Formula & Symmetry & System & Theory & Remark & Result \\
\hline
tetragonal AuGe2Zr & P4/nmm & - & DFT-r2SCAN & - & L* value 81; a* 2; b* (CIELAB color) -1; chroma in the CIE L*a*b* colour space 2 \\
tetragonal Mg2PbSe4Zn & I-42m & - & GLLB-SC & - & directional harmonic mean hole mass ⟨1/mh*⟩⁻¹ 0.820 m_0 \\
cubic As4TiZr3 & Pm-3m & (1 0 0) facet & the study of adsorption in HSE06+D4 (starting from r2SCAN's structures) & on one of two sides that nearly tie & energy change on hydrogen adsorption using the HSE06 hybrid functional with Grimme's D4 dispersion 0.18 eV; ΔE_ads(OH) at the HSE06-D4 level -1.134 eV; ΔΔE_ads(H − OH) with the D4-corrected HSE06 hybrid functional 1.31 eV \\
trigonal AsCCr4Mn2 & P-3m1 & - & DFT-HSE06 & - & density of states within about 0.2 eV of the Fermi energy 0.499 states/eV per atom \\